Calculations on LaNi2Zn5 in Immm with r²SCAN yield a real part of the dielectric function at 633 nm of -11 and an imaginary permittivity ε″ at 633 nm of 14.

With r²SCAN, we obtain for LaSnS3 in Pnma a real part of the dielectric function at 633 nm of 9.6 and an imaginary permittivity ε″ at 633 nm of 5.3.

With r²SCAN, we obtain for SrAu2GaAl in P4/nmm a real part of the dielectric function at 633 nm of -7.7 and an imaginary permittivity ε″ at 633 nm of 17.

With r²SCAN, we obtain for MgCoSn3 in C2/m a real part of the dielectric function at 633 nm of 6.2 and an imaginary permittivity ε″ at 633 nm of 31.

Calculations on Mg3Ag3In2 in Pmmn with r²SCAN yield a real part of the dielectric function at 633 nm of -20 and an imaginary permittivity ε″ at 633 nm of 42.

With r²SCAN, we obtain for V2CoNiIr2Al2 in P-4m2 a real part of the dielectric function at 633 nm of 15 and an imaginary permittivity ε″ at 633 nm of 17.

Calculations on Y3Mg7Ir4 in C2/m with r²SCAN yield a real part of the dielectric function at 633 nm of -4.7 and an imaginary permittivity ε″ at 633 nm of 21.

With r²SCAN, we obtain for Ba2NiAu in Amm2 a real part of the dielectric function at 633 nm of -0.38 and an imaginary permittivity ε″ at 633 nm of 15.